Simulation summary

BSiPN4 in R3, +3% biaxial strain in the (10-10) plane by r2SCAN => lowest ω$_{opt}$(Γ) (< 0 if imaginary) 238.3 1/cm, ε$_∞$ (isotropic average) 3.608, isotropically averaged refractive index n(λ → ∞) 1.899
RbCd$_2$ScBr$_8$ in C2/m, no. 12 by HSE06 => computed bandgap 3.58 eV
LuAgSi in P$\bar{6}$2m, no. 189, holes by HSE06 + spin-orbit coupling => maximum PF/τ at 300 K 6.6 ×10¹⁰ W/(m K² s), maximum PF/τ at 600 K 13 ×10¹⁰ W/(m K² s), maximum PF/τ at 900 K 18 ×10¹⁰ W/(m K² s)
Cs$_3$RbAu$_4$ in P$\bar{3}$m1, no. 164 by HSE06 => computed bandgap 2.45 eV